Calculated properties

compound & symmetry & system & functional & remark & result \\
\hline
scheelite-type YAsO4 & No. 88 & evaluated at temperature T = 600 K & DFT (r2SCAN) & - & median free path of the heat carriers 13 nm; median heat-carrier speed 3.4 km/s; median lifetime of heat-carrying phonons 3.2 ps \\
Na2LiAlH6 & No. 225 & - & DFT (r2SCAN) & - & mean reaction energy for full H2 release 0.88 eV per molecule; maximum mass loss as H2 7.04 % \\
BiInSn2Te5 & Cmc21 & - & r2SCAN+rVV10 & - & energy above hull (E_hull) 35 meV per atom; cohesive energy of the solid 3.02 eV/atom; mass per unit volume 6.55 g cm⁻³; formation energy with SOC -0.252 eV/atom \\
Pt4Cu3Ge & No. 139 & - & DFT (r2SCAN) & metallic, and in good metals electrons carry most of the heat & bulk-to-shear modulus ratio 3.40; longitudinal wave velocity 4.34 km/s; transverse wave speed cT 1.99 km/s; average sound velocity 2.25 km/s; Debye temperature 279 K; minimal lattice thermal conductivity (k_min) 0.81 W/(m·K) \\
HfPdAgAl & No. 216 & 10 GPa & DFT (LDA) & - & wavenumber of the lowest-lying optical phonon at the Brillouin zone centre (negative if imaginary) 119.5 cm-1 \\
Sr5(O2)(PO4)3 & No. 176 & - & DFT (r2SCAN) & - & mean atomic volume 14 A^3/atom \\
AgGeO3 & No. 51 & - & r2SCAN+rVV10 & - & me* along b 0.91 m_0; electron effective mass along the a axis 1.9 m_0; conduction-band effective mass along c 8.9 m_0 \\
Lu2PtGe & P21/m & - & DFT (r2SCAN) & - & formation energy -1.2 eV/atom \\
Co4Ni5 & I4/m & - & DFT (r2SCAN) & - & total magnetic moment per atom 1.2 μ_B/atom \\
NaCa2MnCl8 & P2/m & - & r2SCAN+U+rVV10 & - & mean atomic volume 25 A^3/atom \\
CoPdO3 & No. 148 & - & DFT (LDA) & - & near-Fermi-level density of states (DOS, window half-width ≈ 0.4 eV) 0.660 states/eV per atom \\
C10H8AgN3O2 & P2/c & - & r2SCAN+SOC & The undoped crystal's own electrons and holes change the coefficient by 10 μV/K or more up to 10¹⁹ per cm³ at 900 K, and the second set's often at heavier doping and lower temperature too. Those values hang on the gap, and on giving electrons and holes the same relaxation time. r2SCAN usually makes a gap too narrow. HSE06 gives these bands a gap of 2.16 eV & intrinsic Seebeck coefficient at 600 K 289 μV/K \\
Cu4VCl6F & Cm & - & hybrid DFT (HSE06) & - & calculated minimum direct band gap 1.07 eV \\
In2S & No. 63 & (001) plane strained biaxially by -3% & DFT (r2SCAN) & - & near-Fermi-level density of states (DOS, window half-width ≈ 0.2 eV) 0.195 states/eV per atom; average in-plane stress (tensile positive) -4.666 GPa \\
YICl2 & No. 12 & - & r2SCAN+rVV10 & - & energy above hull (E_hull) 22 meV per atom; cohesive energy of the solid 4.43 eV/atom; mass per unit volume 3.47 g cm⁻³; formation energy with SOC -2.316 eV/atom \\
Mg2Cr3O8 & P63mc & - & r2SCAN+U & - & basal-plane hole effective mass 6.5 m_0; c-axis hole effective mass 10 m_0 \\